Simulation summary

[r2SCAN] La3FeZn [C2/m, monoclinic]: unit cell volume (Z = 4) = 567.6 Å³
[PBEsol] Ca2Pd2Ag [Immm]: unit cell volume = 212.5 Å³, number of formula units Z = 2, volume per atom = 21.25 Å³
[MACE-MPA-0 (machine-learned potential)] cuprous phosphate (Cu3PO4) [P-43m, cubic]: unit cell volume = 93.47 Å³, number of formula units Z = 1, volume per atom = 11.68 Å³
[r2SCAN] aluminium monosulfide (AlS) [P6_3/mmc, hexagonal]: cell volume V (8 atoms) = 181.8 Å³, volume per atom = 22.72 Å³